Calculated properties

CeNiB4 (I4/mmm)
functional: DFT-r2SCAN
volume of the unit cell: 494.9 Å³
number of atoms in the cell: 48
volume per atom: 10.31 Å³

AlScIn2N4 (R3m)
functional: DFT-PBEsol
volume of the unit cell (hexagonal axes): 268.0 Å³
number of formula units Z: 3
volume per atom: 11.17 Å³

Ag5Hg4P8Cl5 (C2/m)
functional: DFT-r2SCAN
volume of the unit cell: 977.7 Å³
number of formula units Z: 2

IrNi2Ge2Si (P4mm)
functional: MACE-MPA-0 (machine-learned potential)
volume of the unit cell: 83.31 Å³
number of formula units Z: 1
volume per atom: 13.89 Å³

anatase titanium dioxide
functional: GFN1-xTB (tight binding)
volume of the unit cell (12 atoms): 122.1 Å³

Ca2IrRhZn4 (Amm2)
functional: DFT-HSE06
volume of the unit cell: 312.6 Å³
number of atoms in the cell: 16

Ti11SiO24 (C2)
functional: r2SCAN+U
volume of the unit cell: 807.8 Å³
number of atoms in the cell: 72
volume per atom: 11.22 Å³

IrSi4P4 (P1)
functional: DFT-r2SCAN
volume of the unit cell (Z = 1): 152.3 Å³

Hf3TaIn2B6 (P3m1)
functional: DFT-r2SCAN
volume of the unit cell: 154.2 Å³
number of atoms in the cell: 12

SnPbGe7Si (Cm)
functional: r2SCAN+SOC
volume of the unit cell: 503.8 Å³
number of atoms in the cell: 20

tantalum digermanide (TaGe2) (P6_222)
functional: HISS
volume of the unit cell (9 atoms): 141.7 Å³

Na2Ni(C3H2O3N3)4·6H2O (P-1)
functional: r2SCAN+rVV10
volume of the unit cell: 580.4 Å³
number of formula units Z: 1

MgPdGa (P-6m2)
functional: DFT-r2SCAN
volume of the unit cell (3 atoms): 49.08 Å³

SbBO3 (P2_1/m)
functional: MACE-MPA-0 (machine-learned potential)
volume of the unit cell: 146.2 Å³
number of formula units Z: 2

Ta2Se5 (Cmmm)
functional: MACE-MPA-0 (machine-learned potential)
volume of the unit cell: 394.2 Å³
number of atoms in the cell: 14
volume per atom: 28.15 Å³

CrTi3S8 (R-3m)
functional: r2SCAN+rVV10
volume of the unit cell (hexagonal axes): 697.7 Å³
number of atoms in the cell: 36
volume per atom: 19.38 Å³